Calculated properties

Cu2MgAlS4 [I-42m] was studied in r2SCAN, where its E_hull equals 40 meV atom⁻¹, its crystal binding energy relative to isolated atoms equals 4.06 eV per atom, its density of states at the Fermi level equals 0.47 per eV per atom, its band-structure Sommerfeld coefficient γ_band equals 8.88 mJ/(mol K²) and its density equals 3.30 g cm⁻³.

C54-titanium disilicide (TiSi2) was studied in r2SCAN, harmonic, where its first phonon band gap edge ratio from r2SCAN (upper/lower, 1 when there is no gap) equals 1, its zero-point energy (ZPE) calculated with r2SCAN equals 52.3 meV atom⁻¹ and its r2SCAN vibrational entropy at 298 K equals 61.2 J/(mol K). Experimentally, TiSi2 (Fddd) has a standard entropy of 61.1 J/(mol K) (orthorhombic, 298 K).

Ba2MgTeO6 [Fm-3m] was studied in PBEsol, where its lowest optical-branch frequency at the BZ center (negative for an imaginary mode) equals 122.7 cm^-1, its one-third of the trace of the high-frequency dielectric tensor equals 4.097, its orientation-averaged linear thermal expansion coefficient α_L(300 K) equals 11.56 ppm/K, its Grüneisen parameter at 300 K equals 1.737, its C_p at 300 K equals 204.1 J/(mol K) and its entropy at 298.15 K equals 217.3 J/(mol K).

Within r2SCAN, MoVW₄ [C2/m] is found to have an E_hull of 7 meV atom⁻¹, a crystal binding energy relative to isolated atoms of 7.10 eV per atom, a density of states at the Fermi level of 0.40 per eV per atom, a band-structure Sommerfeld coefficient γ_band of 5.64 mJ/(mol K²), a density of 15.87 g cm⁻³ and an energy of formation including the spin-orbit interaction of -0.058 eV per atom.